First-principles data

intermetallic Fe3Al (No. 194) | r2SCAN meta-GGA | electron occupation of the 3d subshell per iron atom: 6.8 | centre of gravity of the occupied Fe 3d states with respect to the Fermi energy: -2.66 eV | electron occupation of the 3p subshell per aluminum atom: 2.7 | centre of gravity of the occupied Al 3p states with respect to the Fermi energy: -3.72 eV
KRb3Cl4F4 (Amm2) | HSE06 hybrid DFT | calculated band gap: 4.7 eV
europium niobium oxide (Eu3NbO6) (No. 14) | r2SCAN meta-GGA | magnetic moment: 2.0 Bohr magnetons per atom
strontium molybdenum oxide (Sr2MoO4) (No. 64) | r2SCAN+U+rVV10 | formation energy: -2.8 eV atom⁻¹
HfZrO4 (Pc), Ga on Hf's site next to Si on Hf's site, an ordered alloy | PBE0 (remark: some electrons of Ga_Hf–Si_Hf(-3) may be the host's own) | E(-/3-) - E_VBM: 5.52 eV
As2BaFeO8 (No. 12) | r2SCAN+U shifted to the HSE06 gap | calculated onset energy in excess of the band gap E_g: 0.04 eV | threshold energy for direct absorption of 10 per micrometer: 2.24 eV | α at 589 nm (direct transitions only): 1.9 per μm | ideal solar cell efficiency η (thickness L = 0.5 μm, direct absorption): 25.1 %
Mg3Ni2Ag (P4/mmm) | r2SCAN meta-GGA (remark: metallic, and in good metals electrons carry most of the heat) | K/G: 1.95 | speed of longitudinal sound waves: 5.10 km s⁻¹ | v_t: 2.82 km s⁻¹ | average sound velocity: 3.14 km s⁻¹ | θ_D: 377 K | minimum lattice contribution to the thermal conductivity: 0.97 W/m-K
half-Heusler LuNiSb, at 600 kelvin | r2SCAN meta-GGA | 50% quantile of the κ_L-weighted phonon frequency distribution: 62 cm⁻¹ | 90% quantile of the κ_L-weighted phonon frequency distribution: 145 cm⁻¹
potassium protactinium uranium oxide (K4PaU3O12) (No. 229) | r2SCAN+U | mean Bader charge on potassium atoms: 0.85 e | mean Bader charge on protactinium atoms: 2.96 e | mean Bader charge on uranium atoms: 2.84 e | mean Bader charge on oxygen atoms: -1.24 e
ClGaHgS2 (No. 36), (010) facet | band alignment in G0W0 (on r2SCAN's bands) | surface ionisation potential of the most stable crystal face from one-shot GW: 8.03 eV | depth of the G0W0 quasiparticle conduction band edge below the vacuum level: 5.51 eV
rubidium strontium manganese bromide (Rb2SrMnBr6) (No. 225) | r2SCAN+U+rVV10 | electric field gradient V_zz at Br: 11.8 ×10²¹ V/m² | asymmetry parameter of the electric field gradient at Br: 0.00 | size of the Br NMR quadrupolar coupling C_Q: 88.2 MHz | Br NQR frequency ν_NQR (highest line): 44.1 MHz
rhombohedral silver fulminate (AgCNO) | r2SCAN meta-GGA | formation energy: 0.4 eV atom⁻¹
K6Na3AlSb4 (P63/mmc) | r2SCAN+rVV10 | rms vibrational amplitude of potassium along a single axis at T = 0 K: 0.068 angstrom | rms vibrational amplitude of sodium along a single axis at T = 0 K: 0.079 angstrom | rms vibrational amplitude of aluminum along a single axis at T = 0 K: 0.057 angstrom | rms vibrational amplitude of antimony along a single axis at T = 0 K: 0.046 angstrom
NaGaGe (P63/mmc) | HSE06 hybrid DFT | calculated band gap: 0.7 eV
lithium manganese hafnium selenide (Li3Mn2HfSe6) (No. 12) | r2SCAN meta-GGA | magnetic moment: 0.8 Bohr magnetons per atom
tetragonal HfSiO4(101)/trigonal MgO2H2(0001) interface | r2SCAN+rVV10 | ideal work of separation: 1.21 J/m^2 | minimum atom–atom distance between film and substrate: 1.54 angstrom | interface dipole potential: 2.63 eV
AlIn4P2Sb3 (No. 8), biaxially strained by -0.5% in the (001) plane | PET-OMAD-S (machine-learned potential) | wavenumber of the lowest-lying optical phonon at the Brillouin zone centre (negative if imaginary): 37.05 cm⁻¹
titanium palladium silicide (TiPd3Si3) (No. 11), ISPIN = 1 | r2SCAN meta-GGA | volumetric mass density: 7.19 g/cm³ | E_coh per atom: 5.02 eV atom⁻¹ | DOS at E_F: 0.359 per eV per atom
Cu2Ho2O2SSe (No. 99) | r2SCAN shifted to the HSE06 gap (remark: 4f levels left out) | calculated onset energy in excess of the band gap E_g: 0.05 eV | threshold energy for direct absorption of 10 per micrometer: 3.63 eV | α at 589 nm (direct transitions only): 0.00 per μm | ideal solar cell efficiency η (thickness L = 0.5 μm, direct absorption): 11.0 %
intermetallic Ti2PtPd (No. 65) | DFT-LDA | near-Fermi-level density of states (DOS, window half-width ≈ 0.4 eV): 1.107 states/eV per atom
Mg2CdZn2Se5 (I-4m2), on the lattice of Mg2CdZn2S5 | SevenNet-0 (machine-learned potential) | VRH shear modulus G: 11.34 GPa | isotropic Young's modulus in the Voigt–Reuss–Hill (VRH) scheme: 32.68 GPa | C11: 115.0 GPa | C12: 72.72 GPa | C13: 87.51 GPa | C33: 99.27 GPa
calcium tin oxide (Ca2SnO4) (No. 74), at 600 kelvin | r2SCAN meta-GGA | 50% quantile of the κ_L-weighted phonon frequency distribution: 66 cm⁻¹ | 90% quantile of the κ_L-weighted phonon frequency distribution: 204 cm⁻¹
intermetallic Mg5HfPt6 (No. 65) | r2SCAN meta-GGA | imaginary part of the dielectric constant due to interband transitions at 0.5 eV: 50 | imaginary part of the dielectric constant due to interband transitions at 0.75 eV: 45 | imaginary part of the dielectric constant due to interband transitions at 1 eV: 47 | imaginary part of the dielectric constant due to interband transitions at 1.25 eV: 33 | imaginary part of the dielectric constant due to interband transitions at 1.5 eV: 28 | imaginary part of the dielectric constant due to interband transitions at 2 eV: 17
ordered In0.5Al0.5P (No. 122) | r2SCAN meta-GGA | slope of E_g versus pressure: -19.0 meV/GPa | calculated bandgap volume deformation potential α_V: 1.50 eV | calculated change in the smallest direct energy gap per unit volumetric strain: 1.50 eV | bulk modulus: 79.3 GPa